Na5Hf2F13 (C2/m), Na vacancy, site 4i at 0.16 0 0.43, in the growth that favours it most by r2SCAN with HSE06 band edges (remark: further charges may be stable) -> midgap formation energy -0.91 eV
Al6Ca4O13 (I-43m), Vac_O, Wyck. 2a, frac. coords. 0 0 0, most defect-favoring growth limit by r2SCAN with HSE06 band edges (remark: further charges may be stable) -> midgap formation energy -0.39 eV
O2Sr (C2/c), F_O, reservoirs: phases into which the host would decompose by r2SCAN with HSE06 band edges -> midgap formation energy 0.46 eV
CaFe2O4-type O4Sc2Sr, Vac_Sc, 4c position, (x, y, z) = (0.07, 0.25, 0.39), growth chemical potentials minimizing the defect's E_form by r2SCAN with HSE06 band edges (remark: further charges may be stable) -> midgap formation energy 1.23 eV
BLa3N2O3 (Pnma), H_i, growth conditions most conducive to defect formation by r2SCAN with HSE06 band edges -> midgap formation energy 0.13 eV
CaF5In (C2/c), Mg_In, growth conditions most conducive to defect formation by r2SCAN with HSE06 band edges (remark: further charges may be stable) -> midgap formation energy -0.03 eV
AsCuGeS (R3m), Mg_Cu, growth conditions most conducive to defect formation by r2SCAN with HSE06 band edges -> midgap formation energy 0.80 eV
tetragonal perovskite O3SnSr, O_i, growth conditions most conducive to defect formation by r2SCAN with HSE06 band edges (remark: further charges may be stable) -> midgap formation energy 2.62 eV
KNaS (Pnma), Tb_Na, growth conditions most conducive to defect formation by r2SCAN with HSE06 band edges (remark: further charges may be stable) -> midgap formation energy -0.22 eV
CdTe2Zn (R3m), F_Te, Wyck. 3a, frac. coords. 0 0 0.13, most defect-favoring growth limit by r2SCAN+rVV10 with HSE06 band edges -> midgap formation energy 1.69 eV
Ba3In2O6 (I4/mmm), In_Ba, Wyck. 2a, frac. coords. 0 0 0, most defect-favoring growth limit by r2SCAN with HSE06 band edges -> midgap formation energy 0.31 eV
AlGa7P8 (F-43m), Pm_Ga, Wyckoff position 24g (0.0, 0.25, 0.25), chemical potential limit giving the lowest defect formation energy by r2SCAN with HSE06 band edges (remark: further charges may be stable) -> midgap formation energy 2.71 eV
As4CdGe2Mg (I-4), Ge_Mg, growth conditions most conducive to defect formation by r2SCAN+rVV10 with HSE06 band edges -> midgap formation energy 1.01 eV
AlAs8In7 (F-43m), In_Al, growth conditions most conducive to defect formation by r2SCAN+rVV10 with HSE06 band edges (remark: Its formation energy is below zero at every Fermi level, so either the crystal takes up this defect in bulk, or a competing phase that would limit it isn't listed) -> midgap formation energy -0.17 eV
WSeS (P-6m2), Se vacancy, in the growth that favours it most by r2SCAN+rVV10 with HSE06 band edges -> midgap formation energy 1.84 eV
NiSbY (F-43m), Sn_Sb, growth conditions most conducive to defect formation by r2SCAN with HSE06 band edges -> midgap formation energy -0.15 eV
kyawthuite (BiO4Sb), Si_Sb, growth conditions most conducive to defect formation by r2SCAN with HSE06 band edges -> midgap formation energy 2.42 eV
B2BaO7Sb2 (R32), Sn_Sb, growth conditions most conducive to defect formation by r2SCAN with HSE06 band edges -> midgap formation energy 1.74 eV
Al4CdSSb4 (R3m), Si_Al, Wyck. 3a, frac. coords. 0 0 0.6, most defect-favoring growth limit by r2SCAN+rVV10 with HSE06 band edges -> midgap formation energy 0.74 eV
GeMg2O4 (Imma), H_i, growth conditions most conducive to defect formation by r2SCAN with HSE06 band edges -> midgap formation energy 0.74 eV
Al5Bi3O12 (Ia-3d), F_O, growth conditions most conducive to defect formation by r2SCAN with HSE06 band edges (remark: further charges may be stable) -> midgap formation energy 0.91 eV
BaLa2O4 (Pnma), interstitial La, in the growth that favours it most by r2SCAN with HSE06 band edges (remark: further charges may be stable) -> midgap formation energy 0.58 eV
As2Hf2IrRh (Pm), O_As, Wyck. 1a, frac. coords. 0.88 0 0.63, most defect-favoring growth limit by r2SCAN with HSE06 band edges (remark: further charges may be stable) -> midgap formation energy 5.34 eV
AgBiCa2S4 (Fmm2), Tb_Ca, growth conditions most conducive to defect formation by r2SCAN with HSE06 band edges -> midgap formation energy 0.16 eV
AuFO (R-3), Li_i, reservoirs: phases into which the host would decompose by r2SCAN with HSE06 band edges (remark: further charges may be stable) -> midgap formation energy 0.73 eV
HfO4Zr (P21), P_O, Wyck. 2a, frac. coords. 0.43 0.14 0.37, most defect-favoring growth limit by r2SCAN with HSE06 band edges (remark: further charges may be stable) -> midgap formation energy 4.04 eV
DyBi2O4I (P4/mmm), I vacancy, in the growth that favours it most by r2SCAN with HSE06 band edges -> midgap formation energy -0.73 eV
Al2CS (I-42d), Vac_C, growth conditions most conducive to defect formation by r2SCAN with HSE06 band edges (remark: further charges may be stable) -> midgap formation energy 1.73 eV
BaKO7Si2Y (P21/c), Vac_O, 4e (0.18, 0.7, 0.76), under optimal growth conditions for forming this defect by r2SCAN with HSE06 band edges (remark: further charges may be stable) -> midgap formation energy 0.69 eV
Te2SeO7 (Pmn21), Sb on Te's site, in equilibrium with the phases into which the crystal would decompose by r2SCAN+rVV10 with HSE06 band edges -> midgap formation energy 0.69 eV
BeHgS2 (Pna21), Cl_S, Wyck. 4a, frac. coords. 0.11 0.16 0.6, most defect-favoring growth limit by r2SCAN with HSE06 band edges (remark: further charges may be stable) -> midgap formation energy 0.45 eV
Se8Sn3Te (R-3m), Te_Sn, growth conditions most conducive to defect formation by r2SCAN+rVV10 with HSE06 band edges (remark: further charges may be stable; Its formation energy is below zero at every Fermi level, so either the crystal takes up this defect in bulk, or a competing phase that would limit it isn't listed) -> midgap formation energy -0.14 eV